Within GFN1-xTB (tight binding), ordered GaAs0.75P0.25 (P-43m) is found to have a unit cell volume of 188.9 Å³ and a number of atoms in the cell of 8.

Ti2ZrSr3O9 (P-3m1) was studied in LDA, where its unit cell volume equals 182.9 Å³ and its number of atoms in the cell equals 15.

Within r2SCAN, B2 LuMg (Pm-3m) is found to have a unit cell volume of 51.35 Å³ and a number of formula units Z of 1.

Within SevenNet-0 (machine-learned potential), 312 MAX phase Ti3C2Sn is found to have a unit cell volume (12 atoms) of 161.4 Å³ and a volume per atom of 13.45 Å³.

Within r2SCAN+rVV10, C21H16Cl2O (P-1) is found to have a unit cell volume (Z = 2) of 843.2 Å³.

FeMg5O6 (C2/m) was studied in r2SCAN+U, where its unit cell volume equals 227.0 Å³ and its number of formula units Z equals 2.

GaSbTe (R-3m) was studied in HSE06+D3, where its unit cell volume (hexagonal axes) equals 519.8 Å³ and its number of formula units Z equals 6.

Mg2AsI6Br (C2/m) was studied in HSE06, where its unit cell volume equals 1581 Å³ and its number of formula units Z equals 4.

α-mercury(I) molybdate (C2/c) was studied in r2SCAN+D4, where its unit cell volume (Z = 4) equals 453.0 Å³.

Within PBE, cubic potassium hexachlorotellurate(IV) is found to have a unit cell volume of 1057 Å³ and a number of atoms in the cell of 36.

TlAu2Sb (R-3m) was studied in r2SCAN, where its unit cell volume (hexagonal axes) equals 291.0 Å³ and its number of atoms in the cell equals 12.

SnAu2Sb (P-6m2) was studied in r2SCAN, where its unit cell volume (4 atoms) equals 93.81 Å³ and its volume per atom equals 23.45 Å³.